First-principles data

compound & symmetry & theory & result \\
\hline
Ba$_{2}$Ag$_{2}$CoO$_{2}$Se$_{2}$ & I4/mmm, tetragonal & DFT (PBEsol) & unit cell volume 341.9 Å³; number of atoms in the cell 18 \\
SrMg$_{9}$Pt$_{2}$ & I4$_{1}$/amd, tetragonal & DFT (PBEsol) & unit cell volume 1035 Å³; number of formula units Z 4; volume per atom 21.56 Å³ \\
Zn$_{2}$SiTe$_{4}$ & I-42m, tetragonal & mBEEF & volume of the conventional unit cell 441.4 Å³; number of atoms in the cell 14; volume per atom 31.53 Å³ \\
Pb$_{2}$Cu(AsO$_{4}$)$_{2}$ & C2/m, monoclinic & DFT (r2SCAN) & unit cell volume (26 atoms) 411.6 Å³ \\
B20 NiSi & - & DFT-LDA & unit cell volume 87.38 Å³; number of formula units Z 4 \\
Hf2WCu & P4/mmm & PET-OMAD-S (machine-learned potential) & conventional cell volume 69.19 Å³; number of atoms in the cell 4; volume per atom 17.30 Å³ \\
KNO$_{2}$ & Amm2, orthorhombic & DFT (r2SCAN) & cell volume V 124.7 Å³; number of atoms in the cell 8; volume per atom 15.58 Å³ \\
Pb$_{3}$Sn$_{2}$S$_{5}$ & C2/m, monoclinic & DFT (r2SCAN) & volume of the unit cell (Z = 2) 516.8 Å³ \\